Simulation summary

compound; space group; system; functional; remark; result
a-Ga₂₉Se₇₁; -; -; r2SCAN with HSE06's shift; a learned potential made the glass; refractive index at 1550 nm 2.630
Re (0001)/anti-CdI2-structured Ta₂C (01−11); -; -; r2SCAN+rVV10; -; "ideal work of separation 4.66 J m-2; work of adhesion Wad (at most 2γ_metal) 4.66 J m-2; equilibrium wetting angle θeq 63 °; interfacial distance 2.09 Å"
tungsten cobalt boride (WCoB); No. 62; -; r2SCAN+rVV10; -; net magnetic moment μ 0.00 μB/atom
In₃BN₃P; No. 156; (11-20) plane strained biaxially by +1%; N12; -; min. optical phonon freq. at Γ (imag. as negative) 59.61 1/cm
K3Cu2CrCl9; C2/m; -; r2SCAN+U; -; cell volume per atom 23.9 Å^3/atom
calcium hafnium oxide (Ca₂HfO₄); No. 55; -; r2SCAN meta-GGA; -; "B/G ratio 1.80; longitudinal wave velocity 6.38 km s⁻¹; shear sound velocity 3.60 km s⁻¹; average speed of sound 4.01 km s⁻¹; T_Debye 506 K; minimum lattice thermal conductivity 1.4 W/(m K)"
CSe₂; No. 64; -; r2SCAN+rVV10; -; median of the optical transition energies 3.567 eV
Ni-Au compound Ni₃Au₄; No. 139; [100] axis strained uniaxially by +2.4%; DFT (PBEsol); doubtful; longest Au bond length in the first coordination shell 2.915 Å
Cr-Ru-Ir-Ga compound CrRuIrGa; No. 160; [1-100] axis strained uniaxially by -1%; HSEsol; -; net magnetic moment μ 0.00 μB/atom
AgBi₂S₃F; No. 11; -; r2SCAN meta-GGA; "has imaginary modes; without LO-TO splitting"; highest Γ-point phonon frequency 305 1/cm
Ca₂GeSiN₄; No. 82; vacancy on the silicon sublattice (V_Si); HSE06 hybrid DFT; -; "(-1/-4) CTL above the VBM 2.95 eV; (-1/-4) CTL below the CBM 2.05 eV"
Ag-In-Al compound Ag₈InAl₂; No. 2; -; r2SCAN meta-GGA; -; resistivity × MFP, worst axis 16.1 ×10⁻¹⁶ Ω m²
B-Nb2O5; C2/c; -; HSE06 hybrid DFT; -; net magnetic moment μ 0.00 μB/atom
strontium hafnium oxide (Sr₃Hf₂O₇); No. 68; -; PBE0; without LO-TO splitting; highest Γ-point phonon frequency 826 1/cm
HfAuAl; F-43m; -; r2SCAN meta-GGA; signs depend on the cell's orientation; d14 coefficient 8.6 pC/N
magnesium manganese silicide (MgMnSi); No. 129; -; r2SCAN meta-GGA; -; formation enthalpy -0.25 eV atom⁻¹
K2Ce2PuS6; C2/m; -; r2SCAN+rVV10; -; current spin polarisation P 100 %
barium titanium sulfide (BaTi₄S₈); No. 166; -; r2SCAN meta-GGA; -; "elastic tensor component C11 114 GPa; elastic tensor component C12 19.3 GPa; elastic tensor component C13 16.8 GPa; elastic tensor component C33 61.6 GPa; elastic tensor component C44 15.1 GPa; elastic tensor component C14 -6.3 GPa"
strontium iron americium oxide (SrFe₂AmO₆); No. 31; -; r2SCAN+U; -; formation enthalpy -2.43 eV atom⁻¹
Rb6I5Br; C2/m; -; HSE06 hybrid DFT; -; calculated electronic band gap 4.93 eV
Ti10GaSb6; P-31m; -; r2SCAN meta-GGA; -; "average Bader volume per Ti atom 12.3 Å³; average Bader volume per Ga atom 21.7 Å³; average Bader volume per Sb atom 27.9 Å³"
RhV3Te8; C2/m; -; r2SCAN+rVV10; -; DOS at the Fermi level (SOC included) 0.38 per eV per atom
Mn5Ti(PO4)6; P1; -; r2SCAN+U shifted to the HSE06 gap; -; "refractive index at 589 nm for light polarized at 11° to b 2.14; real part of the refractive index at 589 nm with the electric field 11° off the a axis 2.26; 589 nm index of refraction with vibration direction nearly normal to (001) 2.76"
CeFe2Al8; Pbam; u: 9.0, j: 0.95, double counting: fixed, bands: r2scan, kelvin: 600, wavelength: 5000; r2SCAN+DMFT at 600 K with U = 9 eV, J = 0.95 eV, a fixed double counting and no 4f levels on trivalent Ce, paramagnetic, from the conductivity under 0.5 eV; -; ħω_p (DMFT, σ(ω) integrated from 0 to 0.5 eV) 3.24 eV